Compound & Symmetry & Functional & Result \\
\hline
Hf3CrNi12 & P4/mmm & DFT (r2SCAN) & 5d orbital population per Hf atom (occupied states) 3.3; occupied Hf 5d band centre relative to EF -3.46 eV; 3d orbital population per Cr atom (occupied states) 5.0; occupied Cr 3d band centre relative to EF -2.33 eV; 3d orbital population per Ni atom (occupied states) 8.9; occupied Ni 3d band centre relative to EF -2.20 eV \\
C3H9B3Cl9N3Si3 & R3c & r2SCAN+rVV10 & 2p orbital population per N atom (occupied states) 4.2; occupied N 2p band center relative to the valence band maximum -3.44 eV; 1s orbital population per H atom (occupied states) 0.7; occupied H 1s band center relative to the valence band maximum -5.45 eV; 3p orbital population per Cl atom (occupied states) 5.4; occupied Cl 3p band center relative to the valence band maximum -2.34 eV \\
molybdenum iron germanide (MoFeGe) & F-43m & DFT (r2SCAN) & 4p orbital population per Ge atom (occupied states) 3.0; occupied Ge 4p band center relative to the valence band maximum -3.35 eV \\
Ca3Sn4Te8 & C2/m & r2SCAN+rVV10 & 5s orbital population per Sn atom (occupied states) 1.8; occupied Sn 5s band centre relative to EF -6.23 eV; 5p orbital population per Sn atom (occupied states) 2.0; 5s orbital population per Te atom (occupied states) 1.8; occupied Te 5s band centre relative to EF -10.96 eV; 5p orbital population per Te atom (occupied states) 4.7 \\
intermetallic PdAgZn2 & P2/m & DFT (r2SCAN) & 4d orbital population per Pd atom (occupied states) 9.6; occupied Pd 4d band centre relative to EF -3.25 eV; 4d orbital population per Ag atom (occupied states) 9.9; occupied Ag 4d band centre relative to EF -5.46 eV; 3d orbital population per Zn atom (occupied states) 10; occupied Zn 3d band centre relative to EF -7.65 eV \\
BaCu6Te6S & P2 & DFT (r2SCAN) & 5p orbital population per Ba atom (occupied states) 6.0; occupied Ba 5p band centre relative to EF -14.07 eV; 3d orbital population per Cu atom (occupied states) 9.8; occupied Cu 3d band centre relative to EF -2.74 eV; 5s orbital population per Te atom (occupied states) 1.8; occupied Te 5s band centre relative to EF -11.90 eV \\
magnesium mercury sulfide (MgHg4S5) & P3m1 & r2SCAN+rVV10 & 5d orbital population per Hg atom (occupied states) 10; occupied Hg 5d band center relative to the valence band maximum -6.54 eV; 3p orbital population per S atom (occupied states) 5.1; occupied S 3p band center relative to the valence band maximum -2.74 eV \\
intermetallic Rb2Au2Sn & C2/c & DFT (r2SCAN) & 5p orbital population per Sn atom (occupied states) 3.1; occupied Sn 5p band centre relative to EF -2.32 eV \\
intermetallic La2Rh2Ga & Cmce & DFT (r2SCAN) & 5d orbital population per La atom (occupied states) 2.1; occupied La 5d band centre relative to EF -2.31 eV; 4f orbital population per La atom (occupied states) 0.2; occupied La 4f band centre relative to EF -1.98 eV; 4d orbital population per Rh atom (occupied states) 8.3; occupied Rh 4d band centre relative to EF -2.57 eV \\
pyrite-type RuTe2 & - & DFT (r2SCAN) & 4d orbital population per Ru atom (occupied states) 7.5; occupied Ru 4d band center relative to the valence band maximum -1.49 eV; 5s orbital population per Te atom (occupied states) 1.8; occupied Te 5s band center relative to the valence band maximum -11.36 eV; 5p orbital population per Te atom (occupied states) 4.0; occupied Te 5p band center relative to the valence band maximum -3.28 eV \\
calcium niobium nitride (Ca5NbN5) & Cm & DFT (r2SCAN) & 4d orbital population per Nb atom (occupied states) 3.1; occupied Nb 4d band center relative to the valence band maximum -2.93 eV; 2p orbital population per N atom (occupied states) 4.6; occupied N 2p band center relative to the valence band maximum -1.67 eV \\
antiperovskite Tb3InN & - & DFT (r2SCAN) & 5d orbital population per Tb atom (occupied states) 1.9; occupied Tb 5d band centre relative to EF -2.31 eV; 5s orbital population per In atom (occupied states) 1.1; occupied In 5s band centre relative to EF -5.96 eV; 5p orbital population per In atom (occupied states) 2.5; occupied In 5p band centre relative to EF -1.80 eV \\
Ca2LaSc & P4mm & DFT (r2SCAN) & 5d orbital population per La atom (occupied states) 2.8; occupied La 5d band centre relative to EF -0.77 eV; 4f orbital population per La atom (occupied states) 0.1; occupied La 4f band centre relative to EF -0.46 eV; 3d orbital population per Sc atom (occupied states) 1.7; occupied Sc 3d band centre relative to EF -0.60 eV \\
iron aluminum oxide (FeAlO3) & Pna21 & r2SCAN+U & 3d orbital population per Fe atom (occupied states) 5.7; occupied Fe 3d band center relative to the valence band maximum -5.56 eV; 3p orbital population per Al atom (occupied states) 0.7; occupied Al 3p band center relative to the valence band maximum -4.42 eV; 2p orbital population per O atom (occupied states) 5.2; occupied O 2p band center relative to the valence band maximum -3.14 eV \\
C4H12AgNSe5 & Cc & r2SCAN+rVV10 & 1s orbital population per H atom (occupied states) 0.6; occupied H 1s band center relative to the valence band maximum -6.82 eV; 4p orbital population per Se atom (occupied states) 4.2; occupied Se 4p band center relative to the valence band maximum -2.98 eV \\
CaPbInCl5 & C2/c & r2SCAN+rVV10 & 3p orbital population per Cl atom (occupied states) 5.6; occupied Cl 3p band center relative to the valence band maximum -2.55 eV \\
Sr8AsP3I4 & R-3m & r2SCAN+rVV10 & 5p orbital population per I atom (occupied states) 5.7; occupied I 5p band center relative to the valence band maximum -3.67 eV \\
Rb2PdPoO6 & P-3m1 & DFT (r2SCAN) & 4p orbital population per Rb atom (occupied states) 6.0; occupied Rb 4p band center relative to the valence band maximum -8.63 eV; 4d orbital population per Pd atom (occupied states) 7.9; occupied Pd 4d band center relative to the valence band maximum -3.35 eV; 6p orbital population per Po atom (occupied states) 1.4; occupied Po 6p band center relative to the valence band maximum -4.12 eV \\
Ba2AgPuO6 & C2/m & r2SCAN+U & 4d orbital population per Ag atom (occupied states) 9.7; occupied Ag 4d band center relative to the valence band maximum -2.13 eV; 5p orbital population per Ba atom (occupied states) 5.9; occupied Ba 5p band center relative to the valence band maximum -11.60 eV; 6d orbital population per Pu atom (occupied states) 1.7; occupied Pu 6d band center relative to the valence band maximum -4.04 eV \\
cesium strontium neptunium oxide (Cs3SrNp2O9) & P3m1 & r2SCAN+U & 5p orbital population per Cs atom (occupied states) 5.9; occupied Cs 5p band center relative to the valence band maximum -6.25 eV; 6d orbital population per Np atom (occupied states) 1.7; occupied Np 6d band center relative to the valence band maximum -2.92 eV; 5f orbital population per Np atom (occupied states) 3.5; occupied Np 5f band center relative to the valence band maximum -1.61 eV \\
BaC2O2N2 & R-3c & DFT (r2SCAN) & 2p orbital population per N atom (occupied states) 3.9; occupied N 2p band center relative to the valence band maximum -2.76 eV \\
rubidium lanthanum zirconium selenide (Rb3La3ZrSe8) & R-3m & r2SCAN+rVV10 & 4p orbital population per Rb atom (occupied states) 6.0; occupied Rb 4p band center relative to the valence band maximum -10.19 eV; 5d orbital population per La atom (occupied states) 1.7; 4f orbital population per La atom (occupied states) 0.2; occupied La 4f band center relative to the valence band maximum -0.73 eV; 4d orbital population per Zr atom (occupied states) 2.5 \\
lithium uranium plutonium sulfide (LiU2PuS4) & P2/m & DFT (r2SCAN) & 6d orbital population per U atom (occupied states) 2.4; 5f orbital population per U atom (occupied states) 3.0; occupied U 5f band centre relative to EF -0.74 eV; 6d orbital population per Pu atom (occupied states) 2.2; 5f orbital population per Pu atom (occupied states) 5.5; occupied Pu 5f band centre relative to EF -0.92 eV \\
Mn4Ga2CN & P-3m1 & DFT (r2SCAN) & 3d orbital population per Mn atom (occupied states) 5.5; occupied Mn 3d band centre relative to EF -3.09 eV; 4s orbital population per Ga atom (occupied states) 1.2; occupied Ga 4s band centre relative to EF -6.85 eV; 4p orbital population per Ga atom (occupied states) 2.3; occupied Ga 4p band centre relative to EF -3.74 eV \\